Calculated properties

SevenNet-0 (machine-learned potential) run on CaMn2As2 (P4/nmm) (remark: not the ground state) finished: conventional cell volume = 182.7 Å³, number of atoms in the cell = 10, volume per atom = 18.27 Å³